r2SCAN run on Na₃AgS₂ (Ibam) finished: density ρ = 2.89 g/cm3, crystal binding energy relative to isolated atoms = 3.03 eV per atom
PBE run on Lu₂O₃ (lutetium oxide) (Pbcn) finished: density ρ = 9.80 g/cm3, energy above the lowest-energy combination of other phases = 69 meV atom⁻¹, crystal binding energy relative to isolated atoms = 7.00 eV per atom; vs observed: Lu2O3 (cubic, Ia-3): density 9.41 g/cm³ (298 K)